Computed values

Crystal; Space group; Functional; Result
Ta₂MoAu; P4/mmm; DFT-r2SCAN; "abs(C_Q) for Mo 3.72 MHz; position of the highest-frequency peak in the molybdenum NQR spectrum 1.12 MHz"
BaPd₂Si₄; I4/mmm; DFT-r2SCAN; "abs(C_Q) for Pd 3.53 MHz; position of the highest-frequency peak in the palladium NQR spectrum 1.06 MHz; electric field gradient (EFG) V_zz at silicon nuclei 1.03 ×10²¹ V/m²; silicon electric field gradient (EFG) asymmetry parameter 0.24"
NiCrAsO₆; P4₂nm; r²SCAN+U; "abs(C_Q) for Cr 25.1 MHz; position of the highest-frequency peak in the chromium NQR spectrum 12.6 MHz; electric field gradient (EFG) V_zz at arsenic nuclei 2.33 ×10²¹ V/m²; arsenic electric field gradient (EFG) asymmetry parameter 0.61; abs(C_Q) for As 17.5 MHz; position of the highest-frequency peak in the arsenic NQR spectrum 9.29 MHz"
ScNiIn₂; Cmcm; DFT-r2SCAN; "abs(C_Q) for Ni 8.69 MHz; position of the highest-frequency peak in the nickel NQR spectrum 4.82 MHz; electric field gradient (EFG) V_zz at indium nuclei 8.20 ×10²¹ V/m²; indium electric field gradient (EFG) asymmetry parameter 0.01; abs(C_Q) for In 153 MHz; position of the highest-frequency peak in the indium NQR spectrum 25.5 MHz"
C₁₁H₁₂ClNO₃; P1̄; r²SCAN+rVV10; "abs(C_Q) for Cl 64.9 MHz; position of the highest-frequency peak in the chlorine NQR spectrum 32.5 MHz"
ZrNbBi; I4/mmm; DFT-r2SCAN; "abs(C_Q) for Nb 90.4 MHz; position of the highest-frequency peak in the niobium NQR spectrum 15.1 MHz; electric field gradient (EFG) V_zz at bismuth nuclei 0.86 ×10²¹ V/m²; bismuth electric field gradient (EFG) asymmetry parameter 0.00; abs(C_Q) for Bi 8.80 MHz; position of the highest-frequency peak in the bismuth NQR spectrum 1.47 MHz"
Cs₂K₂CdAs₂; R3̄m; r²SCAN+rVV10; "abs(C_Q) for K 4.52 MHz; position of the highest-frequency peak in the potassium NQR spectrum 2.26 MHz; electric field gradient (EFG) V_zz at cadmium nuclei -29.9 ×10²¹ V/m²; cadmium electric field gradient (EFG) asymmetry parameter 0.00; electric field gradient (EFG) V_zz at arsenic nuclei 10.1 ×10²¹ V/m²; arsenic electric field gradient (EFG) asymmetry parameter 0.00"
TaMo₂Te₆; C2/m; r²SCAN+rVV10; "abs(C_Q) for Mo 4.77 MHz; position of the highest-frequency peak in the molybdenum NQR spectrum 1.30 MHz"